Calculated properties

[r2SCAN meta-GGA] monoclinic CaLaGa3S7 (P21, no. 4): constant-volume heat capacity at 50 K = 80 J/(mol K), constant-volume heat capacity at 100 K = 163 J/(mol K), constant-volume heat capacity at 200 K = 242 J/(mol K), constant-volume heat capacity at 298 K = 270 J/(mol K), constant-volume heat capacity at 600 K = 292 J/(mol K), constant-volume heat capacity at 1000 K = 296 J/(mol K)
[harmonic phonons (r²SCAN, with PBEsol+U's Born charges)] tetragonal ThVO4 (I41/amd, no. 141): ratio of the frequencies just above and just below the lowest phonon gap in r2SCAN (1 for a gapless spectrum) = 1.03, r2SCAN-calculated energy of zero-point motion = 63.2 meV per atom, S_vib(298 K, r2SCAN) = 132.6 J/(mol K), harmonic heat capacity CV at 298 K (r2SCAN) = 116.4 J/(mol K)
[r2SCAN meta-GGA] monoclinic Y2Pd3Si2 (C2/m, no. 12): convex hull distance ΔE_hull = 77 meV per atom, cohesive energy of the solid = 5.22 eV atom⁻¹, electronic DOS g(EF) = 0.49 per eV per atom, bare Sommerfeld coefficient = 8.12 mJ/(mol K²), calculated density = 7.26 g cm⁻³
[r2SCAN meta-GGA] tetragonal Mn2Pd9Au (P4/mmm, no. 123): convex hull distance ΔE_hull = 5 meV per atom, cohesive energy of the solid = 4.17 eV atom⁻¹, electronic DOS g(EF) = 0.83 per eV per atom, bare Sommerfeld coefficient = 23.5 mJ/(mol K²), calculated density = 11.59 g cm⁻³, ΔHf (incl. SOC) = -0.269 eV atom⁻¹
[r²SCAN+U] orthorhombic Li3FeF6: constant-volume heat capacity at 50 K = 25 J/(mol K), constant-volume heat capacity at 100 K = 83 J/(mol K), constant-volume heat capacity at 200 K = 167 J/(mol K), constant-volume heat capacity at 298 K = 204 J/(mol K), constant-volume heat capacity at 600 K = 236 J/(mol K), constant-volume heat capacity at 1000 K = 245 J/(mol K)
[PET-OMAD-S (machine-learned potential)] rhombohedral Ta2WN3 (R32, no. 155): directionally averaged linear coefficient of thermal expansion (CTE) at room temperature = 5.417 ppm/K, thermodynamic Grüneisen parameter γth at room temperature = 1.770, heat capacity Cp at room temperature = 117.48 J/(mol K), third-law entropy at 298.15 K = 115.08 J/(mol K)
[r2SCAN meta-GGA] orthorhombic RbLiHfS3 (Cmcm, no. 63): S_vib(50 K) = 24.0 J/(mol K), S_vib(100 K) = 64.8 J/(mol K), S_vib(200 K) = 134.4 J/(mol K), S_vib(298 K) = 184.8 J/(mol K), S_vib(600 K) = 282.6 J/(mol K), S_vib(1000 K) = 357.6 J/(mol K)
[r2SCAN meta-GGA] orthorhombic HfMn6Ga6 (Imm2, no. 44): convex hull distance ΔE_hull = 49 meV per atom, cohesive energy of the solid = 3.53 eV atom⁻¹, electronic DOS g(EF) = 0.38 per eV per atom, bare Sommerfeld coefficient = 11.6 mJ/(mol K²), calculated density = 7.90 g cm⁻³, ΔHf (incl. SOC) = -0.237 eV atom⁻¹